La6SnSb (space group P4/mmm, no. 123) by r2SCAN => colour CIELAB (L*) 82, colour CIELAB (a*) 1, colour CIELAB (b*) 13, colour CIELAB (C*) 13
Ti3CuC (space group Pm-3m, no. 221) by r2SCAN => colour CIELAB (L*) 79, colour CIELAB (a*) -3, colour CIELAB (b*) 6, colour CIELAB (C*) 7
Rh2AgSn4 (space group R-3m, no. 166) by r2SCAN => colour CIELAB (L*) 77, colour CIELAB (a*) 2, colour CIELAB (b*) 0.00, colour CIELAB (C*) 2
MoCr3Ga2C2 (space group P3m1, no. 156) by r2SCAN => colour CIELAB (L*) 77, colour CIELAB (a*) -1, colour CIELAB (b*) 4, colour CIELAB (C*) 4
Pd5Ga2Al (space group Pbam, no. 55) by r2SCAN => colour CIELAB (L*) 81, colour CIELAB (a*) 1, colour CIELAB (b*) 6, colour CIELAB (C*) 6
Zr2Ru5SiB2 (space group P4/mbm, no. 127) by r2SCAN => colour CIELAB (L*) 75, colour CIELAB (a*) 0.00, colour CIELAB (b*) 0.00, colour CIELAB (C*) 1
Sr3InGaSi2 (space group Imm2, no. 44) by r2SCAN => colour CIELAB (L*) 71, colour CIELAB (a*) -4, colour CIELAB (b*) -2, colour CIELAB (C*) 4
Pd5CdSe (space group P4/mmm, no. 123) by r2SCAN => colour CIELAB (L*) 81, colour CIELAB (a*) 1, colour CIELAB (b*) 2, colour CIELAB (C*) 3
In3Se4 (space group C2/m, no. 12) by r²SCAN+rVV10 => colour CIELAB (L*) 64, colour CIELAB (a*) -4, colour CIELAB (b*) 1, colour CIELAB (C*) 4
shandite-type Rh3In2S2 by r2SCAN => colour CIELAB (L*) 73, colour CIELAB (a*) 3, colour CIELAB (b*) 5, colour CIELAB (C*) 6
Zr4Ru3Pd (space group Pmmm, no. 47) by r2SCAN => colour CIELAB (L*) 75, colour CIELAB (a*) 3, colour CIELAB (b*) 3, colour CIELAB (C*) 4
NiTi6N4 (space group Cmcm, no. 63) by r2SCAN => colour CIELAB (L*) 76, colour CIELAB (a*) 4, colour CIELAB (b*) 3, colour CIELAB (C*) 5
TaRh2Ir (space group P4/mmm, no. 123) by r2SCAN => colour CIELAB (L*) 82, colour CIELAB (a*) -3, colour CIELAB (b*) 1, colour CIELAB (C*) 4
ordered Ca3Mg0.5Zn0.5 (space group I4/mmm, no. 139) by r2SCAN => colour CIELAB (L*) 84, colour CIELAB (a*) 2, colour CIELAB (b*) 13, colour CIELAB (C*) 13
LaPd8Ga4 (space group I4/mmm) by r2SCAN => colour CIELAB (L*) 79, colour CIELAB (a*) 2, colour CIELAB (b*) 1, colour CIELAB (C*) 2
FeCoGaAl (space group Pmmm) by r2SCAN => colour CIELAB (L*) 74, colour CIELAB (a*) 3, colour CIELAB (b*) 5, colour CIELAB (C*) 5
Ba2PtGa7 (space group P-4m2) by r2SCAN => colour CIELAB (L*) 82, colour CIELAB (a*) 0.00, colour CIELAB (b*) 3, colour CIELAB (C*) 3
Ca2Ni4AlSi3 (space group P-4m2, no. 115) by r2SCAN => colour CIELAB (L*) 78, colour CIELAB (a*) 4, colour CIELAB (b*) 3, colour CIELAB (C*) 4
SrLaAu2 (space group Fm-3m) by r2SCAN => colour CIELAB (L*) 80, colour CIELAB (a*) -1, colour CIELAB (b*) 38, colour CIELAB (C*) 38
Mg2Zr3PdPt2Al (space group Amm2, no. 38) by r2SCAN => colour CIELAB (L*) 81, colour CIELAB (a*) 0.00, colour CIELAB (b*) 7, colour CIELAB (C*) 7
Ti4Mo2Al3 (space group C2/m, no. 12) by r2SCAN => colour CIELAB (L*) 79, colour CIELAB (a*) 2, colour CIELAB (b*) 3, colour CIELAB (C*) 4
YPd2Al (space group P63/mmc, no. 194) by r2SCAN => colour CIELAB (L*) 77, colour CIELAB (a*) 16, colour CIELAB (b*) 20, colour CIELAB (C*) 26
Pd3Al7 (space group Im-3m, no. 229) by r2SCAN => colour CIELAB (L*) 81, colour CIELAB (a*) 0.00, colour CIELAB (b*) 2, colour CIELAB (C*) 2
Y2Ni3Si5 (space group Ibam) by r2SCAN => colour CIELAB (L*) 75, colour CIELAB (a*) 0.00, colour CIELAB (b*) 0.00, colour CIELAB (C*) 0.00